First-principles data

compound  space group  method  remark  result
Au₂MoTi₂  Cmmm  r²SCAN  elastically unstable  stiffness coefficient c44 -41.9 GPa; stiffness coefficient c55 41.8 GPa; stiffness coefficient c66 42.2 GPa
FeCo₃Ac₄O₁₂  P-1  HSE  In HSE06's run a moment on Co fell from 1.57 to 0.16 μB. In many like cases that we examined, a state that kept its moment lay lower in HSE06, so this gap may be a higher state's, and far off  calculated VBM–CBM gap 1.8 eV
Sr2LaPuO6  P21/c  r²SCAN  -  splitting between the top valence band and the next same-spin band 0.00 eV
SrBaAs₃  Cmmm  r²SCAN+rVV10  -  ρλ along the worst axis 66.9 ×10⁻¹⁶ Ω m²